compound  symmetry  system  method  remark  result
Ga7Ni2Sc  I4/mmm  -  DFT-PBEsol  -  volume 15 Å³/atom
zinc-blende AlAs  F-43m  O on As's site next to Te on As's site  DFT-HSE06  shallow levels aren't counted  highest stable charge 2 e
Ca2SiB2O7  P-421m  F on O's site, site 4e at 0.36 0.86 0.75  DFT-HSE06  -  transition level above valence band (+1/-1) 6.15 eV; transition level below conduction band (+1/-1) 1.58 eV
(11-20) GaSrZn surface  P63/mmc  9.1 Å thick layer  mBEEF  -  work function 3.5 eV